Computed values

Formula & Symmetry & Method & Result \\
\hline
CrMnAs & P4/nmm & PBE & net moment per formula unit 0.00 μB \\
Ni2Te3O8 & C2/c & r2SCAN & net magnetic moment per formula unit 0.00 μB \\